Computed values

According to r2SCAN, Ta4Ga2N (Pbam) has a N_5d(E_F) of Ta in states/(eV·Ta atom) of 0.47, a N_4s(E_F) of Ga in states/(eV·Ga atom) of 0.008, a N_4p(E_F) of Ga in states/(eV·Ga atom) of 0.092 and a N_2p(E_F) of N in states/(eV·N atom) of 0.059.
At the r2SCAN level, YMnIrGe2 (I-4m2) shows a N_4d(E_F) of Y in states/(eV·Y atom) of 0.45, a N_3d(E_F) of Mn in states/(eV·Mn atom) of 0.33, a N_5d(E_F) of Ir in states/(eV·Ir atom) of 0.40, a N_4s(E_F) of Ge in states/(eV·Ge atom) of 0.014 and a N_4p(E_F) of Ge in states/(eV·Ge atom) of 0.16.
According to r2SCAN, Sc2Ni6C (P4/mmm) has a N_3d(E_F) of Sc in states/(eV·Sc atom) of 0.19, a N_3d(E_F) of Ni in states/(eV·Ni atom) of 0.63 and a N_2p(E_F) of C in states/(eV·C atom) of 0.69.
At the r2SCAN level, CaCu4ZnGa2 (R-3m) shows a N_3d(E_F) of Ca in states/(eV·Ca atom) of 0.49, a N_3d(E_F) of Cu in states/(eV·Cu atom) of 0.10, a N_3d(E_F) of Zn in states/(eV·Zn atom) of 0.009, a N_4s(E_F) of Ga in states/(eV·Ga atom) of 0.063 and a N_4p(E_F) of Ga in states/(eV·Ga atom) of 0.55.
At the r2SCAN level, LaCuAu4In2 (R-3m) shows a N_5d(E_F) of La in states/(eV·La atom) of 0.61, a N_4f(E_F) of La in states/(eV·La atom) of 0.084, a N_3d(E_F) of Cu in states/(eV·Cu atom) of 0.095, a N_5d(E_F) of Au in states/(eV·Au atom) of 0.077, a N_5s(E_F) of In in states/(eV·In atom) of 0.087 and a N_5p(E_F) of In in states/(eV·In atom) of 0.48.
At the r²SCAN+rVV10 level, zirconium ditelluride (ZrTe2) (P6_3mc) shows a N_4d(E_F) of Zr in states/(eV·Zr atom) of 0.41, a N_5s(E_F) of Te in states/(eV·Te atom) of 0.005 and a N_5p(E_F) of Te in states/(eV·Te atom) of 0.098.
At the r2SCAN level, TaFeCoNi (Pmmm) shows a N_5d(E_F) of Ta in states/(eV·Ta atom) of 0.19, a N_3d(E_F) of Fe in states/(eV·Fe atom) of 0.54, a N_3d(E_F) of Co in states/(eV·Co atom) of 0.27 and a N_3d(E_F) of Ni in states/(eV·Ni atom) of 0.18.
At the r2SCAN level, Pt2CuGa3 (R-3c) shows a N_5d(E_F) of Pt in states/(eV·Pt atom) of 0.16, a N_3d(E_F) of Cu in states/(eV·Cu atom) of 0.073, a N_4s(E_F) of Ga in states/(eV·Ga atom) of 0.065 and a N_4p(E_F) of Ga in states/(eV·Ga atom) of 0.36.